First-principles data

At the r2SCAN+U level, Ni9O10 (space group P-1) (at 600 K) shows a frequency below which heat is carried (50%) of 84 cm-1 and a frequency below which heat is carried (90%) of 194 cm-1. At the r2SCAN+rVV10 level, P2S3 (space group No. 31) (temperature: 600 K) shows a frequency below which heat is carried (50%) of 76 cm-1 and a frequency below which heat is carried (90%) of 203 cm-1. At the DFT (r2SCAN) level, V5Te4 (space group No. 12) (temperature: 600 K) shows a frequency below which heat is carried (50%) of 51 cm-1 and a frequency below which heat is carried (90%) of 92 cm-1. At the DFT (r2SCAN) level, ordered Ba0.75Sr2.25AlO4F (space group No. 89) (temperature: 300 K) shows a frequency below which heat is carried (50%) of 58 cm-1 and a frequency below which heat is carried (90%) of 355 cm-1. At the r2SCAN+U level, Mg2NiO3 (space group No. 12) (temperature: 300 K) shows a frequency below which heat is carried (50%) of 99 cm-1 and a frequency below which heat is carried (90%) of 325 cm-1. At the r2SCAN+rVV10 level, MnAs2S4 (space group No. 12) (temperature: 300 K) shows a frequency below which heat is carried (50%) of 44 cm-1 and a frequency below which heat is carried (90%) of 144 cm-1. According to DFT (r2SCAN), suolunite (Ca2Si2O5(OH)2·H2O) (space group Fdd2) (at 300 K) has a frequency below which heat is carried (90%) of 238 cm-1. According to r2SCAN+rVV10, CsHoCoSe3 (space group No. 63) (temperature: 300 K) has a frequency below which heat is carried (50%) of 42 cm-1 and a frequency below which heat is carried (90%) of 100 cm-1. According to DFT (r2SCAN), scheelite-type PrAsO4 (temperature: 600 K) has a frequency below which heat is carried (50%) of 72 cm-1 and a frequency below which heat is carried (90%) of 195 cm-1. At the DFT (r2SCAN) level, Y3O3S (space group No. 148) (temperature: 600 K) shows a frequency below which heat is carried (50%) of 72 cm-1 and a frequency below which heat is carried (90%) of 163 cm-1. At the r2SCAN+rVV10 level, ordered MoSe0.5S1.5 (space group No. 156) (temperature: 600 K) shows a frequency below which heat is carried (50%) of 100 cm-1 and a frequency below which heat is carried (90%) of 162 cm-1. According to DFT (r2SCAN), Ba3TeO6 (space group No. 148) (temperature: 300 K) has a frequency below which heat is carried (50%) of 36 cm-1 and a frequency below which heat is carried (90%) of 94 cm-1.